Calculated properties

Compound  Symmetry  Case  Theory  Remark  Result
trigonal Ti3MnC2As2  P3m1  -  DFT (r2SCAN)  metallic, and in good metals electrons carry most of the heat  Pugh's ductility index (B/G) 1.68; speed of sound (longitudinal) 7.05 km/s; transverse speed of sound 4.06 km/s; Debye-averaged speed of sound 4.51 km/s; Debye characteristic temperature 574 K; theoretical minimum κL 1.5 W m⁻¹ K⁻¹
orthorhombic sodium gallium molybdenum fluoride (Na2GaMoF8)  Cmmm  -  r2SCAN+U  -  Curie–Weiss temperature 0.44 K
rhombohedral ordered Cd0.8Zn0.2Te  R3m  Li dopant on a Zn site (Li_Zn), under the most favorable growth conditions for the defect  r2SCAN+rVV10 with HSE06 band edges  -  defect formation energy at the valence band maximum (q = +1) 1.02 eV; defect formation energy at the valence band maximum (q = 0) 0.61 eV; defect formation energy at the valence band maximum (q = -1) 0.67 eV
monoclinic TiSnTe2Se2  C2  -  DFT (r2SCAN)  -  frequency of the highest optical mode at Γ in the computed cell 344.9 1/cm
trigonal rubidium indium thorium bromide (RbInThBr6)  P-31c  -  r2SCAN+rVV10  -  shortest Th–Br distance 2.84 angstrom; shortest In–Br distance 3.25 angstrom; shortest Rb–Br distance 3.39 angstrom
tetragonal Y2Ga9Sn intermetallic  P4/mmm  -  DFT (r2SCAN)  -  absorptive part of the interband relative permittivity at 3 eV 11; absorptive part of the interband relative permittivity at 5 eV 4.0
triclinic C16H17NO2  P-1  -  r2SCAN+rVV10 shifted to the HSE06 gap  -  n(0) 1.79; high-frequency dielectric constant 3.19; refractive index n (λ = 589 nm) 1.84; static electronic birefringence 0.378; Δn at 589 nm 0.450; constringence 18
rhombohedral sodium gallium neptunium sulfide (Na4GaNp3S8)  R-3m  -  DFT (r2SCAN)  -  volume per atom 22.9 Å³ per atom